First-principles data

Cs5Nb2S4Cl9 (Immm, orthorhombic) was studied in r2SCAN+rVV10, where its mean Bader basin volume (Cs) equals 37.2 Å³, its mean Bader basin volume (Nb) equals 11.8 Å³, its mean Bader basin volume (S) equals 24.0 Å³ and its mean Bader basin volume (Cl) equals 31.9 Å³.
CrV4S8 (P63/mmc) was studied in r²SCAN, where its mean Bader basin volume (Cr) equals 9.7 Å³, its mean Bader basin volume (V) equals 9.2 Å³ and its mean Bader basin volume (S) equals 20.8 Å³.
Within r²SCAN, Ni2PdPt (P4/mmm, tetragonal) is found to have a mean Bader basin volume (Ni) of 10.3 Å³, a mean Bader basin volume (Pd) of 14.4 Å³ and a mean Bader basin volume (Pt) of 17.0 Å³.
CH4N3Rb (Pnma, orthorhombic) was studied in r2SCAN+rVV10, where its mean Bader basin volume (Rb) equals 24.8 Å³, its mean Bader basin volume (C) equals 4.5 Å³, its mean Bader basin volume (N) equals 15.8 Å³ and its mean Bader basin volume (H) equals 3.0 Å³.
Within r2SCAN+rVV10, Ac3NCl6 (P-1, triclinic) is found to have a mean Bader basin volume (Ac) of 23.8 Å³, a mean Bader basin volume (N) of 17.6 Å³ and a mean Bader basin volume (Cl) of 31.4 Å³.
AcSnF7 (P21, monoclinic) was studied in r²SCAN, where its mean Bader basin volume (Ac) equals 21.4 Å³, its mean Bader basin volume (Sn) equals 9.2 Å³ and its mean Bader basin volume (F) equals 16.7 Å³.
Within r2SCAN+rVV10, La3SbTe2 (C2/c, monoclinic) is found to have a mean Bader basin volume (La) of 24.7 Å³, a mean Bader basin volume (Sb) of 44.3 Å³ and a mean Bader basin volume (Te) of 43.1 Å³.
Within r²SCAN, Sr2Pd3AgIn4 (P-4m2, tetragonal) is found to have a mean Bader basin volume (Sr) of 20.3 Å³, a mean Bader basin volume (Pd) of 26.5 Å³, a mean Bader basin volume (Ag) of 24.3 Å³ and a mean Bader basin volume (In) of 23.8 Å³.
Ir6In5B2 (P-62m) was studied in r²SCAN, where its mean Bader basin volume (Ir) equals 19.7 Å³, its mean Bader basin volume (In) equals 17.0 Å³ and its mean Bader basin volume (B) equals 6.1 Å³.
Sc4CBi2 (I4/mmm, tetragonal) was studied in r²SCAN, where its mean Bader basin volume (Sc) equals 12.3 Å³, its mean Bader basin volume (C) equals 17.1 Å³ and its mean Bader basin volume (Bi) equals 43.4 Å³.
YZrSi (P4/nmm, tetragonal) was studied in r²SCAN, where its mean Bader basin volume (Y) equals 17.4 Å³, its mean Bader basin volume (Zr) equals 18.9 Å³ and its mean Bader basin volume (Si) equals 32.2 Å³.
Within r²SCAN, HoAlO3 (Pnma) is found to have a mean Bader basin volume (Ho) of 12.2 Å³, a mean Bader basin volume (Al) of 3.1 Å³ and a mean Bader basin volume (O) of 11.7 Å³.
La2Au3Al4Ge (P-4m2, tetragonal) was studied in r²SCAN, where its mean Bader basin volume (La) equals 22.4 Å³, its mean Bader basin volume (Au) equals 33.2 Å³, its mean Bader basin volume (Al) equals 9.2 Å³ and its mean Bader basin volume (Ge) equals 25.6 Å³.
Within r2SCAN+rVV10, Cs6Cl5 (C2/m) is found to have a mean Bader basin volume (Cs) of 44.7 Å³ and a mean Bader basin volume (Cl) of 40.5 Å³.
Within r2SCAN+rVV10, Cs5H2F3 (C2/m, monoclinic) is found to have a mean Bader basin volume (Cs) of 38.0 Å³, a mean Bader basin volume (H) of 21.8 Å³ and a mean Bader basin volume (F) of 18.2 Å³.
Sc3CoRu2Ga3 (P-62m, hexagonal) was studied in r²SCAN, where its mean Bader basin volume (Sc) equals 10.5 Å³, its mean Bader basin volume (Co) equals 15.9 Å³, its mean Bader basin volume (Ru) equals 23.2 Å³ and its mean Bader basin volume (Ga) equals 16.8 Å³.
Within r²SCAN, MgCdSnO4 (Imma) is found to have a mean Bader basin volume (Mg) of 4.8 Å³, a mean Bader basin volume (Cd) of 17.0 Å³, a mean Bader basin volume (Sn) of 10.2 Å³ and a mean Bader basin volume (O) of 14.2 Å³.
TiCrFeAl (F-43m) was studied in r²SCAN, where its mean Bader basin volume (Ti) equals 10.1 Å³, its mean Bader basin volume (Cr) equals 15.0 Å³, its mean Bader basin volume (Fe) equals 18.4 Å³ and its mean Bader basin volume (Al) equals 9.6 Å³.
Within r²SCAN, Ti3In (Pm-3n, cubic) is found to have a mean Bader basin volume (Ti) of 14.9 Å³ and a mean Bader basin volume (In) of 27.5 Å³.
TiGaAl (I41/amd, tetragonal) was studied in r²SCAN, where its mean Bader basin volume (Ti) equals 11.8 Å³, its mean Bader basin volume (Ga) equals 18.4 Å³ and its mean Bader basin volume (Al) equals 16.5 Å³.
Within r2SCAN+rVV10, K4SnS4 (P42/nmc, tetragonal) is found to have a mean Bader basin volume (K) of 22.7 Å³, a mean Bader basin volume (Sn) of 17.1 Å³ and a mean Bader basin volume (S) of 41.0 Å³.
Within r2SCAN+rVV10, Tl2Zr2S5 (C2/c, monoclinic) is found to have a mean Bader basin volume (Tl) of 29.2 Å³, a mean Bader basin volume (Zr) of 13.8 Å³ and a mean Bader basin volume (S) of 29.6 Å³.
Within r²SCAN, Hf2Pt9Ga (P4/mmm, tetragonal) is found to have a mean Bader basin volume (Hf) of 11.2 Å³, a mean Bader basin volume (Pt) of 17.2 Å³ and a mean Bader basin volume (Ga) of 10.8 Å³.
Within r²SCAN, YScGa4 (Immm, orthorhombic) is found to have a mean Bader basin volume (Y) of 16.4 Å³, a mean Bader basin volume (Sc) of 13.1 Å³ and a mean Bader basin volume (Ga) of 22.2 Å³.
Within r²SCAN, Hf6AlSn (P4/mmm, tetragonal) is found to have a mean Bader basin volume (Hf) of 19.5 Å³, a mean Bader basin volume (Al) of 21.4 Å³ and a mean Bader basin volume (Sn) of 28.2 Å³.
KSbO3-type Bi3Ru3O11 was studied in r²SCAN, where its mean Bader basin volume (Bi) equals 16.8 Å³, its mean Bader basin volume (Ru) equals 10.1 Å³ and its mean Bader basin volume (O) equals 11.0 Å³.
Sr2(SO3)(SO4) (Cm, monoclinic) was studied in r²SCAN, where its mean Bader basin volume (Sr) equals 17.5 Å³, its mean Bader basin volume (S) equals 8.5 Å³ and its mean Bader basin volume (O) equals 16.1 Å³.
Within r2SCAN+rVV10, AuAsTe (Cm, monoclinic) is found to have a mean Bader basin volume (Au) of 22.4 Å³, a mean Bader basin volume (As) of 22.6 Å³ and a mean Bader basin volume (Te) of 28.3 Å³.
Within r2SCAN+rVV10, Y3ScSe6 (R-3) is found to have a mean Bader basin volume (Y) of 15.8 Å³, a mean Bader basin volume (Sc) of 10.6 Å³ and a mean Bader basin volume (Se) of 36.4 Å³.
Ba4Pd2Zn (Cm, monoclinic) was studied in r²SCAN, where its mean Bader basin volume (Ba) equals 36.4 Å³, its mean Bader basin volume (Pd) equals 38.1 Å³ and its mean Bader basin volume (Zn) equals 41.0 Å³.
BaUP2S8 (P42/mbc) was studied in r2SCAN+rVV10, where its mean Bader basin volume (Ba) equals 26.7 Å³, its mean Bader basin volume (U) equals 19.2 Å³, its mean Bader basin volume (P) equals 10.1 Å³ and its mean Bader basin volume (S) equals 29.8 Å³.
SrPtAl (Pnma, orthorhombic) was studied in r²SCAN, where its mean Bader basin volume (Sr) equals 18.7 Å³, its mean Bader basin volume (Pt) equals 36.8 Å³ and its mean Bader basin volume (Al) equals 12.8 Å³.